| crystal | symmetry | functional | result |
|---|---|---|---|
| Sc2VO5 | C2 | r²SCAN+U shifted to the HSE06 gap | theoretical E_onset − Eg 0.24 eV; photon energy hν at the 10 per micron onset of direct absorption 4.49 eV; absorption coefficient at 589 nm from direct transitions 0.00 per μm; theoretical maximum power conversion efficiency of a 0.5 μm thick solar cell from direct absorption 10.9 % |
| Ge2 I6 Pb1 | R-3m | r²SCAN+rVV10 shifted to the HSE06 gap | theoretical E_onset − Eg 0.29 eV; photon energy hν at the 10 per micron onset of direct absorption 3.13 eV; absorption coefficient at 589 nm from direct transitions 0.00 per μm; theoretical maximum power conversion efficiency of a 0.5 μm thick solar cell from direct absorption 7.5 % |
| Hf1 Pd2 Sn2 Ti1 | Pm | r²SCAN shifted to the HSE06 gap | theoretical E_onset − Eg 0.64 eV; photon energy hν at the 10 per micron onset of direct absorption 1.54 eV; absorption coefficient at 589 nm from direct transitions 64 per μm; theoretical maximum power conversion efficiency of a 0.5 μm thick solar cell from direct absorption 13.0 % |
| Ce2 Mn1 S6 Tl2 | C2/m | r²SCAN+rVV10 shifted to the HSE06 gap | theoretical E_onset − Eg 0.09 eV; photon energy hν at the 10 per micron onset of direct absorption 1.67 eV; absorption coefficient at 589 nm from direct transitions 13 per μm; theoretical maximum power conversion efficiency of a 0.5 μm thick solar cell from direct absorption 29.1 % |
| K1 O4 Rb1 Ru1 | P2₁/m | r²SCAN shifted to the HSE06 gap | theoretical E_onset − Eg 0.06 eV; photon energy hν at the 10 per micron onset of direct absorption 3.71 eV; absorption coefficient at 589 nm from direct transitions 0.00 per μm; theoretical maximum power conversion efficiency of a 0.5 μm thick solar cell from direct absorption 4.9 % |
| K2CaNpSe4 | P2/m | r²SCAN+rVV10 shifted to the HSE06 gap | theoretical E_onset − Eg 0.36 eV; photon energy hν at the 10 per micron onset of direct absorption 2.87 eV; absorption coefficient at 589 nm from direct transitions 0.00 per μm; theoretical maximum power conversion efficiency of a 0.5 μm thick solar cell from direct absorption 13.9 % |
| Bi1 Br8 Cs1 Pb2 | P2/m | r²SCAN shifted to the HSE06 gap+SOC | theoretical E_onset − Eg 0.25 eV; photon energy hν at the 10 per micron onset of direct absorption 2.59 eV; absorption coefficient at 589 nm from direct transitions 0.00 per μm; theoretical maximum power conversion efficiency of a 0.5 μm thick solar cell from direct absorption 13.3 % |
| Fe1 O1 Se1 | P2₁/c | r²SCAN shifted to the HSE06 gap | theoretical E_onset − Eg 0.06 eV; photon energy hν at the 10 per micron onset of direct absorption 1.42 eV; absorption coefficient at 589 nm from direct transitions 39 per μm; theoretical maximum power conversion efficiency of a 0.5 μm thick solar cell from direct absorption 31.1 % |
| La3 O7 Os1 | Cmcm | r²SCAN shifted to the HSE06 gap | theoretical E_onset − Eg 0.14 eV; photon energy hν at the 10 per micron onset of direct absorption 2.80 eV; absorption coefficient at 589 nm from direct transitions 0.00 per μm; theoretical maximum power conversion efficiency of a 0.5 μm thick solar cell from direct absorption 9.5 % |
| Ag2 Ba2 Ce1 S5 | C2/m | r²SCAN+rVV10 shifted to the HSE06 gap | theoretical E_onset − Eg 0.46 eV; photon energy hν at the 10 per micron onset of direct absorption 2.43 eV; absorption coefficient at 589 nm from direct transitions 5.2 per μm; theoretical maximum power conversion efficiency of a 0.5 μm thick solar cell from direct absorption 19.5 % |
| Co1 O7 Sr3 Ta1 | Aea2 | r²SCAN+U shifted to the HSE06 gap | theoretical E_onset − Eg 0.54 eV; photon energy hν at the 10 per micron onset of direct absorption 3.79 eV; absorption coefficient at 589 nm from direct transitions 0.00 per μm; theoretical maximum power conversion efficiency of a 0.5 μm thick solar cell from direct absorption 3.3 % |
| Br2 Cl4 K2 Pd1 | I4/mmm | r²SCAN+rVV10 shifted to the HSE06 gap | theoretical E_onset − Eg 0.72 eV; photon energy hν at the 10 per micron onset of direct absorption 2.55 eV; absorption coefficient at 589 nm from direct transitions 0.010 per μm; theoretical maximum power conversion efficiency of a 0.5 μm thick solar cell from direct absorption 10.7 % |
| Cs3 S8 Sc3 Sn1 | R-3m | r²SCAN+rVV10 shifted to the HSE06 gap | theoretical E_onset − Eg 0.09 eV; photon energy hν at the 10 per micron onset of direct absorption 3.18 eV; absorption coefficient at 589 nm from direct transitions 1.1 per μm; theoretical maximum power conversion efficiency of a 0.5 μm thick solar cell from direct absorption 24.5 % |
| Br4 In2 Na1 Tl1 | P2/m | r²SCAN+rVV10 shifted to the HSE06 gap | theoretical E_onset − Eg 0.14 eV; photon energy hν at the 10 per micron onset of direct absorption 3.15 eV; absorption coefficient at 589 nm from direct transitions 1.7 per μm; theoretical maximum power conversion efficiency of a 0.5 μm thick solar cell from direct absorption 20.1 % |
| Br2 I4 Pu1 Tl2 | C2/m | r²SCAN+rVV10 shifted to the HSE06 gap | theoretical E_onset − Eg 0.32 eV; photon energy hν at the 10 per micron onset of direct absorption 2.17 eV; absorption coefficient at 589 nm from direct transitions 9.5 per μm; theoretical maximum power conversion efficiency of a 0.5 μm thick solar cell from direct absorption 23.3 % |
| La3 Mn1 O6 S3 W1 | P6₃/m | r²SCAN shifted to the HSE06 gap | theoretical E_onset − Eg 0.02 eV; photon energy hν at the 10 per micron onset of direct absorption 0.85 eV; absorption coefficient at 589 nm from direct transitions 10 per μm; theoretical maximum power conversion efficiency of a 0.5 μm thick solar cell from direct absorption 13.9 % |
| Br6 Cr1 Ti1 | C2/c | r²SCAN+U+rVV10 shifted to the HSE06 gap | theoretical E_onset − Eg 0.08 eV; photon energy hν at the 10 per micron onset of direct absorption 3.32 eV; absorption coefficient at 589 nm from direct transitions 0.00 per μm; theoretical maximum power conversion efficiency of a 0.5 μm thick solar cell from direct absorption 13.2 % |
| C₁₈H₈S₆ | P2₁/c | r²SCAN+rVV10 shifted to the HSE06 gap | theoretical E_onset − Eg 0.01 eV; photon energy hν at the 10 per micron onset of direct absorption 2.22 eV; absorption coefficient at 589 nm from direct transitions 0.00 per μm |
| Ge1 S1 | P4/m | r²SCAN+rVV10 shifted to the HSE06 gap | theoretical E_onset − Eg 0.59 eV; photon energy hν at the 10 per micron onset of direct absorption 2.56 eV; absorption coefficient at 589 nm from direct transitions 0.34 per μm; theoretical maximum power conversion efficiency of a 0.5 μm thick solar cell from direct absorption 13.6 % |
| Rb3KAu2Bi2 | Pm | r²SCAN+rVV10 shifted to the HSE06 gap | theoretical E_onset − Eg 0.38 eV; photon energy hν at the 10 per micron onset of direct absorption 2.13 eV; absorption coefficient at 589 nm from direct transitions 7.6 per μm; theoretical maximum power conversion efficiency of a 0.5 μm thick solar cell from direct absorption 22.5 % |
| Na1 O8 V4 | Cm | r²SCAN+U shifted to the HSE06 gap | theoretical E_onset − Eg 0.06 eV; photon energy hν at the 10 per micron onset of direct absorption 1.59 eV; absorption coefficient at 589 nm from direct transitions 15 per μm; theoretical maximum power conversion efficiency of a 0.5 μm thick solar cell from direct absorption 30.3 % |
| Ac2 N2 Te1 | C2/c | r²SCAN shifted to the HSE06 gap | theoretical E_onset − Eg 0.44 eV; photon energy hν at the 10 per micron onset of direct absorption 2.83 eV; absorption coefficient at 589 nm from direct transitions 1.9 per μm; theoretical maximum power conversion efficiency of a 0.5 μm thick solar cell from direct absorption 18.1 % |
| As3 Ca5 F1 | I4/mcm | r²SCAN shifted to the HSE06 gap | theoretical E_onset − Eg 0.16 eV; photon energy hν at the 10 per micron onset of direct absorption 2.21 eV; absorption coefficient at 589 nm from direct transitions 6.5 per μm; theoretical maximum power conversion efficiency of a 0.5 μm thick solar cell from direct absorption 27.6 % |
| Tl3Ce2PuS6 | C2/m | r²SCAN+rVV10 shifted to the HSE06 gap | theoretical E_onset − Eg 0.20 eV; photon energy hν at the 10 per micron onset of direct absorption 4.26 eV; absorption coefficient at 589 nm from direct transitions 0.00 per μm; theoretical maximum power conversion efficiency of a 0.5 μm thick solar cell from direct absorption 5.4 % |